Computed values

the RuPdAl2 (100) surface (P4/mmm) (terminated by a half-occupied layer of RuPd, with 2 Al beneath) was studied in DFT (r2SCAN), where its workfunction equals 3.93 eV.